Simulation summary

## Cr2Rh3 (I4/mmm)
r²SCAN results
AFM ordering temperature (T<sub>N</sub>): 842 K
mean-field critical temperature: 1420 K
paramagnetic Curie temperature θ<sub>p</sub>: -1070 K
magnon energy bandwidth: 381 meV
highest magnon speed: 96 km s⁻¹